Computed values

HSE06 hybrid DFT gives CuInHfSe3 (space group Cmcm, no. 63) a computed VBM–CBM gap of 1.1 eV.
HSE06+D3(BJ) predicts that TaPtSe4 (space group P2/m, no. 10) has a computed VBM–CBM gap of 0.0 eV.
r²SCAN+rVV10 gives C9H9N3O5 (space group P-1, no. 2) a computed VBM–CBM gap of 2.2 eV.
DFT-LDA gives RbAlPH (space group P63mc) (+1.5% biaxial strain in the (0001) plane) a computed VBM–CBM gap of 1.9 eV.
r2SCAN meta-GGA predicts that KAuO2 (potassium aurate) (space group Cmce, no. 64) has a computed VBM–CBM gap of 2.0 eV.
GGA-PBEsol gives CeAg2Ga (space group Fm-3m, no. 225) a computed VBM–CBM gap of 0.0 eV.
SCAN predicts that BaScGa2O6 (space group R-3, no. 148) has a computed VBM–CBM gap of 0.0 eV.
r²SCAN+rVV10 predicts that Ba2Sn2S5 (space group C2/m) has a computed VBM–CBM gap of 0.0 eV.
mBEEF gives Pd3Mg7 (space group Im-3m, no. 229) a computed VBM–CBM gap of 0.0 eV.
HSE06 hybrid DFT predicts that Nb4CrSi3 (space group I4/mcm) has a computed VBM–CBM gap of 0.0 eV.
r²SCANh predicts that ordered Hg0.25Zn0.75O (space group Pmn2_1, no. 31) has a computed VBM–CBM gap of 0.9 eV.
GGA-PBEsol gives SrAu3Ge (space group P4/nmm, no. 129) a computed VBM–CBM gap of 0.0 eV.
DD-r²SCANH with spin-orbit coupling predicts that CuAl3As2Se2 (space group P-4m2, no. 115) has a computed VBM–CBM gap of 2.1 eV.
HSE06 hybrid DFT gives polydymite (trinickel tetrasulfide) a computed VBM–CBM gap of 0.0 eV.
r2SCAN meta-GGA predicts that LiHoO2 (space group P2_1/c, no. 14) (remark: 4f levels left out) has a computed VBM–CBM gap of 4.7 eV.
HSE06 hybrid DFT gives Cu2ZnSnS4 (space group Pmn21) (at 8 GPa) a computed VBM–CBM gap of 1.6 eV.